Computed values

Task: estimate the r2SCAN result for Na4SeS5 in Cm.
Answer: unit cell volume 431.4 Å³ and number of atoms in the cell 20

Task: estimate the PBE result for cubic NiW2 in Fm-3m, #225.
Answer: unit cell volume 190.8 Å³, number of formula units Z 4 and volume per atom 15.90 Å³

Q: What does r2SCANh give for rhombohedral Sc7In24AlS48 in R3, #146?
A: The unit cell volume (hexagonal axes) is 5220 Å³ and the number of formula units Z is 3.

Task: estimate the r2SCAN result for orthorhombic strontium thioaluminate in Cccm, #66.
Answer: unit cell volume 663.3 Å³, number of atoms in the cell 28 and volume per atom 23.69 Å³

Q: What does GFN1-xTB (tight binding) give for monoclinic Pb7STe6 in C2/m, #12?
A: The unit cell volume (Z = 2) is 809.0 Å³.

Task: estimate the PBEsol result for tetragonal TiAlC in P4/nmm, #129.
Answer: unit cell volume (6 atoms) 72.22 Å³

Task: estimate the r2SCAN+rVV10 result for orthorhombic CdZnInOF5 in Cmmm, #65.
Answer: unit cell volume 476.6 Å³, number of atoms in the cell 36 and volume per atom 13.24 Å³

Q: What does r2SCAN give for rhombohedral Sc4Rh2PdAg in R-3m, #166?
A: The volume of the conventional unit cell (hexagonal axes, Z = 3) is 423.8 Å³.

Q: What does PBEsol give for cubic chromium mononitride (remark: not the ground state)?
A: The unit cell volume (8 atoms) is 66.58 Å³ and the volume per atom is 8.322 Å³.

Task: estimate the r2SCAN+U+rVV10 result for monoclinic AgV2Cl8 in C2/m, #12.
Answer: conventional cell volume (22 atoms) 591.4 Å³

Task: estimate the r2SCAN result for Nb3Re3Si2C in P-62m.
Answer: conventional cell volume (Z = 1) 124.6 Å³

Task: estimate the HSE06 result for orthorhombic CaBiF7 in Imma, #74.
Answer: conventional cell volume 820.4 Å³ and number of atoms in the cell 36